SrMgSn2Cl8 (strontium magnesium tin chloride) in P2/m | r²SCAN+rVV10 | hull distance 84 meV atom⁻¹ | cohesive energy per atom 3.59 eV atom⁻¹ | mass density 3.12 g/cm3 | E_form (SOC) -1.814 eV atom⁻¹
Ag2CdSiSe2S2 in C2 | r2SCAN | hull distance 33 meV atom⁻¹ | cohesive energy per atom 3.30 eV atom⁻¹ | mass density 5.03 g/cm3
Ca-Ni-Bi compound Ca6NiBi2 in P-62m | r²SCAN+rVV10 | hull distance 75 meV atom⁻¹ | cohesive energy per atom 3.16 eV atom⁻¹ | mass density 4.35 g/cm3 | E_form (SOC) -0.558 eV atom⁻¹
Ba3Sc2UO9 in P-3m1 | r2SCAN | hull distance 0.0 meV atom⁻¹ | cohesive energy per atom 6.55 eV atom⁻¹ | mass density 6.54 g/cm3 | E_form (SOC) -3.552 eV atom⁻¹
BiScF6 (bismuth scandium fluoride) in R-3 | r2SCAN | hull distance 60 meV atom⁻¹ | cohesive energy per atom 4.82 eV atom⁻¹ | mass density 4.33 g/cm3 | E_form (SOC) -3.296 eV atom⁻¹
half-Heusler ZrNiGe in F-43m | r2SCAN | hull distance 0.0 meV atom⁻¹ | cohesive energy per atom 5.60 eV atom⁻¹ | mass density 7.36 g/cm3
NaHgMnCl6 (sodium mercury manganese chloride) in C2/c | r²SCAN+U+rVV10 | hull distance 25 meV atom⁻¹ | mass density 3.73 g/cm3 | E_form (SOC) -1.250 eV atom⁻¹
Ge3Se2I2 in C2/m | r²SCAN+rVV10 | hull distance 61 meV atom⁻¹ | cohesive energy per atom 3.14 eV atom⁻¹ | mass density 5.22 g/cm3 | E_form (SOC) -0.202 eV atom⁻¹
Ca2YbTaO6 in Pc | r2SCAN | hull distance 31 meV atom⁻¹ | cohesive energy per atom 6.46 eV atom⁻¹ | mass density 6.80 g/cm3 | E_form (SOC) -3.354 eV atom⁻¹
C8H10O3 in P-1 | r²SCAN+rVV10 | hull distance 168 meV atom⁻¹ | cohesive energy per atom 4.81 eV atom⁻¹ | mass density 1.41 g/cm3
C6H12Li2O12S2 in P-1 | r²SCAN+rVV10 | hull distance 104 meV atom⁻¹ | cohesive energy per atom 4.48 eV atom⁻¹ | mass density 1.96 g/cm3
Tl2PmYSe4 (thallium promethium yttrium selenide) in P2/m | r²SCAN+rVV10 (remark: 4f levels left out) | hull distance 3 meV atom⁻¹ | mass density 6.80 g/cm3 | E_form (SOC) -1.565 eV atom⁻¹